Computed values

Within r2SCAN+rVV10, orthorhombic BiInO₃ (010) on a cubic MgRh₂O₄ (110) substrate is found to have a separation work of 2.59 J m⁻², a smallest cross-interface atomic separation of 1.97 angstrom and an interface dipole potential step ΔV of -0.32 eV.
Within r2SCAN+rVV10, monoclinic Pt₃RhTe₈ (space group C2/m, no. 12) is found to have a nearest-neighbour bond length d(Rh–Te) of 2.65 angstrom and a nearest-neighbour bond length d(Pt–Te) of 2.68 angstrom.
Within r2SCAN+rVV10, the (101̄1) facet of rhombohedral Rb₄MgBr₆ (space group R3̄c, no. 167) is found to have a surface energy γ of 0.3 J m⁻².
Within DFT (r2SCAN), TmPtScO5 (space group P1) is found to have a theoretical density of 8.55 g/cm3 and an energy above the convex hull of competing phases of 76 meV atom⁻¹.
Within DFT (r2SCAN), cubic Rb₂NaDyF₆ (space group Fm3̄m, no. 225) is found to have a volume of 17 A^3/atom.
BaPdAuZn (space group R3m) was studied in DFT (r2SCAN), where its absolute value of the nuclear quadrupole coupling constant of palladium equals 110 MHz, its maximum palladium nuclear quadrupole resonance (NQR) frequency equals 32.9 MHz, its main component Vzz of the EFG tensor at Zn equals 7.56 ×10²¹ V/m², its EFG asymmetry parameter η at the Zn site equals 0.00, its absolute value of the nuclear quadrupole coupling constant of zinc equals 22.3 MHz and its maximum zinc nuclear quadrupole resonance (NQR) frequency equals 6.69 MHz.
orthorhombic TiTa₂Pt (space group Ama2, no. 40) was studied in DFT (r2SCAN), where its optical reflectivity R at 450 nm equals 64 %, its optical reflectivity R at 550 nm equals 67 %, its optical reflectivity R at 633 nm equals 66 % and its optical reflectivity R at 650 nm equals 66 %.
The (101) surface of CaPtAs (space group I41md) (ending in Ca over Ca, Ca and As) was studied in DFT (r2SCAN), where its WF equals 3.1 eV.
rhombohedral barium sulphite (space group R3m, no. 160) was studied in DD-RSH-CAM with spin-orbit coupling, where its calculated VBM–CBM gap equals 6.8 eV.
Within DFT (r2SCAN), orthorhombic ErCu₃O₂(SeO₃)₂Cl (space group Pmmn, no. 59) (300 K) is found to have a third-order force as a percentage of the second-order force for classical thermal displacements of 16, a four-phonon scattering as a percentage of all scattering of heat-carrying phonons of 24 and a percentage contribution of tunneling to thermal conductivity of 31.
cubic BaAg (space group Pm3̄m, no. 221) was studied in DFT (r2SCAN), where its unscreened plasma energy of the conduction electrons equals 4.92 eV, its energy of the lowest plasmon mode equals 6.65 eV, its solar energy absorption of an opaque layer equals 50 %, its daylight transmittance of a 10 nm film equals 44 % and its mean imaginary dielectric constant ε₂ due to interband transitions at wavelengths of 800 to 2500 nm equals 2.7.
Within r2SCAN with HSE06 band edges, the N self-interstitial (Nᵢ) in orthorhombic LiSi₂N₃ (space group Cmc2₁, no. 36) (in the growth limit that most favours this defect) is found to have a formation energy E_f of the defect with charge -3 for a Fermi level at the top of the valence band of 17.23 eV.